At the DFT-r2SCAN level, orthorhombic W₅Rh₆Pt (space group No. 71) shows a plasma frequency of 3.80 eV, a rms Fermi velocity of 3.90 ×10⁵ m/s, a resistivity times mean free path of 14.8 ×10⁻¹⁶ Ω m², a lowest plasma frequency of 2.82 eV, a highest plasma frequency of 4.58 eV and a resistivity times mean free path along best axis of 10.5 ×10⁻¹⁶ Ω m².

According to r2SCAN with HSE06 band edges, a K self-interstitial in tetragonal potassium uranate (K₂UO₄) (space group No. 139) (at the defect's most favorable μ limit) has a formation energy with Fermi level at valence band top (charge +1) of -2.09 eV.

According to MPB, on r2SCAN with the gap of HSE06, tetragonal KNaLaTaO₅ (space group No. 129) has a shortest wavelength at which a waveguide's dispersion is anomalous of 638 nm.

At the r2SCAN+rVV10 level, Li2TcI6 (space group R-3) shows a field gradient's asymmetry (I) of 0.03, a quadrupole coupling size (I) of 755 MHz and a highest NQR line (I) of 226 MHz.

At the DFT-HSE06 level, full-Heusler TaFe₂Al (space group No. 225) (at p = 16 GPa) shows a calculated band gap of 1.7 eV.

According to DFT-HSE06, rhombohedral Fe₃N₂ (space group No. 167) (parallel (FM) spin order) has a net magnetic moment of 2.0 μB per atom.

At the r2SCAN+rVV10 level, Ba2AgGaS4 (space group P21/c) shows an energy above hull of 0.0 meV/atom, a cohesive energy of 4.46 eV/atom and a density of 4.73 g/cm³.

At the DFT-PBEsol level, orthorhombic ordered Mg₀.₇₅Cd₀.₂₅As₂ (space group No. 21) shows a mean electron effective mass of 0.13 electron masses.

According to r2SCAN+U, NiAs2O4 (space group P42/mbc) (remark: without LO-TO splitting) has a highest zone-center phonon frequency of 826 cm⁻¹.

At the r2SCAN+SOC level, Fe4Pd5Pt4 (space group I4/m) shows a magnetic hardness parameter of 1.01, a bound on the energy product of 222 kJ/m³ and a spin magnetisation of 1.06 T.

At the DFT-r2SCAN level, a (100) slab of monoclinic La₅Pd₂O₁₂ (space group No. 12) (LaPd₂O₄ termination above 4 O and, on the other side, 4 O termination above 2 La) shows a mean surface energy of 1.23 J/m² and a mean tensile surface stress averaged over directions of 0.6 N/m.

At the r2SCAN+rVV10 shifted to the HSE06 gap level, BeSe (space group P-3m1) shows an onset of direct absorption at 1 per μm of 5.19 eV, a calculated onset above band gap of 1.40 eV, an onset of direct absorption at 10 per μm of 5.40 eV, a direct absorption at 589 nm of 0.00 per μm and an efficiency of an ideal solar cell 0.5 μm thick by direct absorption of 0.0 %.

At the r2SCAN+SOC level, p-type transport in monoclinic BaZrGe₂O₇ (space group No. 5) shows a highest power factor over relaxation time (300 K) of 15 ×10¹⁰ W/(m K² s), a highest power factor over relaxation time (600 K) of 23 ×10¹⁰ W/(m K² s) and a highest power factor over relaxation time (900 K) of 23 ×10¹⁰ W/(m K² s).

According to DFT-r2SCAN, AgNi2Se3 (space group P-3m1) has a reflectance (450 nm) of 50 %, a reflectance (550 nm) of 52 %, a reflectance (633 nm) of 54 % and a reflectance (650 nm) of 55 %.

According to r2SCAN+rVV10 with HSE06 band edges, K at the Ba position in orthorhombic BaGa₂Se₄ (space group No. 66) (at the defect's most favorable μ limit) (remark: further charges may be stable) has a formation energy with Fermi level in mid gap of -0.10 eV.

At the DFT-r2SCAN level, tetragonal SrYIn₂ (space group No. 123) shows an interband ε2 (3 eV) of 8.0 and an interband ε2 (5 eV) of 3.9.

At the PET-OMAD-S (machine-learned potential) level, AlGaAsSb (space group Cc) shows a volume of 26 Å³ per atom.

According to DFT-r2SCAN, orthorhombic lithium iron nitride (Li₃FeN₂) (space group No. 72) has a vibrational free energy (50 K) of 76 meV/atom, a vibrational free energy (100 K) of 76 meV/atom, a vibrational free energy (200 K) of 71 meV/atom, a vibrational free energy (298 K) of 60 meV/atom, a vibrational free energy (600 K) of -9 meV/atom and a vibrational free energy (1000 K) of -154 meV/atom.

At the DFT-HSE06 level, an O self-interstitial in melt-quenched amorphous AlMgO (atomic ratio Al:Mg:O = 28.6:14.3:57.1) (remark: this method missed its lab check; a learned potential made the glass; only 3 of 6 sites gave a value) shows a standard deviation over sites of the vertical level above valence band (charge -2 to -1) of 0.07 eV.

At the DFT-HSE06 level, In2AlPAs2 (space group Cm) shows a calculated band gap of 1.4 eV.

At the r2SCAN+rVV10 level, monoclinic platinum(II) nitrate (Pt(NO₃)₂) (space group No. 14) shows a bulk over shear modulus of 2.24, a longitudinal sound speed of 3.36 km/s, a transverse sound speed of 1.78 km/s, a mean sound speed of 1.98 km/s, a Debye temperature of 259 K and a minimum lattice thermal conductivity of 0.74 W/(m K).

At the r2SCAN with HSE06 band edges level, P vacancy in Ga4As3P (space group P-43m) (in the growth that favours it most) (remark: further charges may be stable) shows a formation energy with Fermi level at valence band top (charge +3) of 2.05 eV, a formation energy with Fermi level at valence band top (charge +2) of 2.29 eV, a formation energy with Fermi level at valence band top (charge +1) of 2.21 eV, a formation energy with Fermi level at valence band top (charge 0) of 3.05 eV, a formation energy with Fermi level at valence band top (charge -1) of 3.67 eV and a formation energy with Fermi level at valence band top (charge -2) of 5.19 eV.

According to r2SCAN+SOC, SrCaZnP2 (space group Cmc21) (remark: The undoped crystal's own electrons and holes change the coefficient by 10 μV/K or more up to 10¹⁸ per cm³ at 600 K and up to 10¹⁹ at 900 K, and the second set's often at heavier doping and lower temperature too. Those values hang on the gap, and on giving electrons and holes the same relaxation time. r2SCAN usually makes a gap too narrow. HSE06 gives these bands a gap of 0.99 eV) has a undoped Seebeck coefficient (c, 300 K) of -709 μV/K, a undoped Seebeck coefficient (c, 600 K) of -428 μV/K and a undoped Seebeck coefficient (c, 900 K) of -329 μV/K.

At the r2SCAN+rVV10 with HSE06 band edges level, F at the Se position in wurtzite-stannite Ag₂HgSnSe₄ (4b site (0.26, 0.16, 0.37), under growth conditions most favorable to the defect) shows a formation energy with Fermi level at valence band top (charge +1) of 0.70 eV, a formation energy with Fermi level at valence band top (charge 0) of 1.13 eV and a formation energy with Fermi level at valence band top (charge -1) of 2.21 eV.